Computed values

| Formula | Symmetry | Method | Mean interband ε2 from 800 to 2500 nm |
|---|---|---|---|
| LaCoAl | P21/c | DFT (r2SCAN) | 29 |